Simulation summary

r²SCAN gives Sc4Ni2In5 in P2/m a volume of the conventional unit cell of 223.3 Å³ and a number of formula units Z of 1. LDA predicts that Si in C2/m has a cell volume V (16 atoms) of 325.0 Å³. r²SCAN gives Li3SrTaO5 in P-1 a unit cell volume of 253.2 Å³ and a number of atoms in the cell of 20. TM predicts that SrBr2 in Pnma has a unit-cell volume (Z = 4) of 408.1 Å³. r²SCAN predicts that NaAgF6 in R-3 has a cell volume V (hexagonal axes, Z = 3) of 332.4 Å³. r2SCAN+rVV10 gives Sr2PbUS6 in R3 a volume of the unit cell (hexagonal axes, 30 atoms) of 830.7 Å³. r2SCAN-L gives LiNbCu4 in F-43m a unit-cell volume of 320.1 Å³, a number of formula units Z of 4 and a volume per atom of 13.34 Å³. HSE predicts that BaSr5S2Se4 in Cm has a volume of the conventional unit cell (Z = 2) of 734.4 Å³.